Simulation summary

* BaHfLa2O6 (R3), constrained to the SrLa2HfO6 lattice: r2SCAN lowest Γ-point phonon frequency excluding acoustic modes (imaginary reported as negative) 98.61 1/cm, relative permittivity ε_r (electronic contribution, averaged over directions) 4.153, directionally averaged long-wavelength refractive index 2.038, optical birefringence (extraordinary minus ordinary) -0.063
* Ag2CuPTe4 (I-4): PET-MAD-S 1.6 (machine-learned potential) lowest Γ-point phonon frequency excluding acoustic modes (imaginary reported as negative) 27.71 1/cm
* CFeY2Zn (P4/mmm), [110] axis strained uniaxially by +2.4%: PET-OMat-S (machine-learned potential) lowest Γ-point phonon frequency excluding acoustic modes (imaginary reported as negative) 42.51 1/cm
* LiCuO (I4/mmm): PBEsol lowest Γ-point phonon frequency excluding acoustic modes (imaginary reported as negative) 95.52 1/cm, average κ_L at 300 K 7.106 W m⁻¹ K⁻¹, phonon thermal conductivity κ_ph in the plane normal to c at 300 K 7.622 W m⁻¹ K⁻¹, κ_ph ∥ c at 300 K 6.076 W m⁻¹ K⁻¹, isotopically pure lattice thermal conductivity κ_pure at 300 K, averaged over x, y and z 7.207 W m⁻¹ K⁻¹
* TeZn (P6_422), (11-20) biaxial strain, ε = -1.2%: WC lowest Γ-point phonon frequency excluding acoustic modes (imaginary reported as negative) 23.54 1/cm
* AsBaIn (P3m1): PBEsol lowest Γ-point phonon frequency excluding acoustic modes (imaginary reported as negative) 91.96 1/cm
* ordered ZnSe0.5Te0.5 (P4/mmm): LDA lowest Γ-point phonon frequency excluding acoustic modes (imaginary reported as negative) -61.20 1/cm
* ordered CdS0.75Te0.125Se0.125 (Pm), constrained to the Hg8S6TeSe lattice: r2SCAN lowest Γ-point phonon frequency excluding acoustic modes (imaginary reported as negative) 37.78 1/cm
* SZr2 (P-3m1): SevenNet-l3i5 (machine-learned potential) lowest Γ-point phonon frequency excluding acoustic modes (imaginary reported as negative) 139.3 1/cm
* F6KTa (R-3m): PBEsol (remark: doubtful: two programs disagree under PBEsol) lowest Γ-point phonon frequency excluding acoustic modes (imaginary reported as negative) -27.01 1/cm
* Heusler Co2FeGa, +2.4% equibiaxial strain in (001), other strain components zero: PBEsol lowest Γ-point phonon frequency excluding acoustic modes (imaginary reported as negative) 195.2 1/cm
* CSi (P3m1), (11-20) biaxial strain, ε = +3%: HSEsol lowest Γ-point phonon frequency excluding acoustic modes (imaginary reported as negative) 166.9 1/cm